{"formula": "O4PbZr", "sg": "P2/c", "xc": "PBEsol", "volume of the unit cell (12 atoms) [Å³]": 157.1}
{"formula": "CNNbTa", "sg": "Pmn21", "xc": "r²SCAN", "volume of the unit cell [Å³]": 86.93, "number of atoms in the cell": 8}
{"formula": "Al3N2P", "sg": "Imm2", "xc": "LDA", "volume of the unit cell [Å³]": 153.9, "number of atoms in the cell": 12}
{"formula": "Cu6HfTe8W", "sg": "F-43m", "xc": "HSE06", "volume of the unit cell (64 atoms) [Å³]": 1749}
{"formula": "Mg6AlB3S12", "sg": "Pm", "xc": "PET-MAD-S 1.6 (machine-learned potential)", "volume of the unit cell (22 atoms) [Å³]": 417.5, "volume per atom [Å³]": 18.98}
{"formula": "NiSSc2", "sg": "Cmcm", "xc": "r²SCAN", "volume of the unit cell (Z = 4) [Å³]": 274.9, "volume per atom [Å³]": 17.18}
{"formula": "DyScTe2", "sg": "R-3m", "xc": "SevenNet-0 (machine-learned potential)", "volume of the unit cell (hexagonal axes) [Å³]": 328.1, "number of atoms in the cell": 12}
{"formula": "NiSi3TaZr", "sg": "Amm2", "xc": "LDA", "volume of the unit cell [Å³]": 179.5, "number of atoms in the cell": 12}
{"formula": "α-arsenic telluride", "sg": "C2/m", "xc": "vdW-DF2", "volume of the unit cell [Å³]": 696.2, "number of atoms in the cell": 20, "volume per atom [Å³]": 34.81}
{"formula": "GaYZn", "sg": "P63/mmc", "xc": "r²SCAN", "volume of the unit cell (6 atoms) [Å³]": 120.4}
{"formula": "La3Se4", "sg": "R-3m", "xc": "r²SCAN+rVV10", "volume of the unit cell (hexagonal axes) [Å³]": 660.7, "number of atoms in the cell": 21}
{"formula": "2H-silver gallium oxide", "xc": "LDA", "volume of the unit cell [Å³]": 93.61, "number of formula units Z": 2, "volume per atom [Å³]": 11.70}
{"formula": "Ga4Ni3", "sg": "P4/mmm", "xc": "r²SCAN", "volume of the unit cell [Å³]": 91.98, "number of formula units Z": 1, "volume per atom [Å³]": 13.14}
{"formula": "FeMnNi", "sg": "I4mm", "xc": "PBEsol", "remark": "doubtful", "volume of the unit cell [Å³]": 62.59, "number of formula units Z": 2}
{"formula": "BiClNa2O2", "sg": "P2/c", "xc": "HSE06+D3", "volume of the unit cell (Z = 2) [Å³]": 213.2}
{"formula": "Ca2RhZn3", "sg": "P63/mmc", "xc": "r²SCAN", "volume of the unit cell [Å³]": 223.9, "number of atoms in the cell": 12}
{"formula": "Hf2AgIn", "sg": "P4mm", "xc": "PBEsol", "volume of the unit cell (Z = 1) [Å³]": 81.13}
{"formula": "L21 Au2InLu", "xc": "vdW-DF-C09", "volume of the unit cell [Å³]": 318.0, "number of atoms in the cell": 16}
{"formula": "Sn7Se2Te5", "sg": "C2/m", "xc": "PBEsol", "volume of the unit cell [Å³]": 831.5, "number of atoms in the cell": 28}
{"formula": "Ni3Ru2Si5", "sg": "Cmmm", "xc": "r²SCAN", "volume of the unit cell [Å³]": 232.0, "number of formula units Z": 2}
{"formula": "Ca2CoFe3P2Si2", "sg": "C2", "xc": "MACE-MPA-0 (machine-learned potential)", "volume of the unit cell [Å³]": 295.4, "number of atoms in the cell": 20}
{"formula": "MgPdY", "sg": "Pnma", "xc": "r²SCAN", "volume of the unit cell [Å³]": 259.3, "number of formula units Z": 4}
{"formula": "magnesium metagermanate", "sg": "P21/m", "xc": "PET-MAD-S 1.6+D3(BJ) (machine-learned potential)", "volume of the unit cell (10 atoms) [Å³]": 119.2}
{"formula": "Co3Ir5", "sg": "C2/c", "xc": "r²SCAN", "volume of the unit cell [Å³]": 420.5, "number of formula units Z": 4}
{"formula": "BiTi2V", "sg": "P4/mmm", "xc": "MS-B86bl", "volume of the unit cell [Å³]": 71.20, "number of formula units Z": 1, "volume per atom [Å³]": 17.80}
{"formula": "In4Rh3", "sg": "Cmmm", "xc": "PET-OMAD-S (machine-learned potential)", "volume of the unit cell [Å³]": 253.6, "number of atoms in the cell": 14, "volume per atom [Å³]": 18.11}
{"formula": "HfMn2O8W", "sg": "Cmmm", "xc": "MACE-MPA-0 (machine-learned potential)", "volume of the unit cell [Å³]": 288.1, "number of atoms in the cell": 24, "volume per atom [Å³]": 12.00}
{"formula": "KLaTe2", "sg": "R-3m", "xc": "HSEsol", "volume of the unit cell (hexagonal axes) [Å³]": 455.3, "number of atoms in the cell": 12}
{"formula": "HgIn", "sg": "R-3m", "xc": "MACE-MPA-0 (machine-learned potential)", "volume of the unit cell (hexagonal axes) [Å³]": 162.7, "number of atoms in the cell": 6, "volume per atom [Å³]": 27.11}
{"formula": "MgZn2O3", "sg": "Imm2", "xc": "rigid-ion Morse (force field)", "volume of the unit cell [Å³]": 141.7, "number of formula units Z": 2, "volume per atom [Å³]": 11.81}
{"formula": "AsGaInN", "sg": "R3m", "xc": "PET-OMAD-S (machine-learned potential)", "volume of the unit cell (hexagonal axes) [Å³]": 224.6, "number of atoms in the cell": 12, "volume per atom [Å³]": 18.71}
{"formula": "Nb3Pt8Zr", "sg": "Immm", "xc": "PBEsol", "volume of the unit cell (Z = 2) [Å³]": 389.4}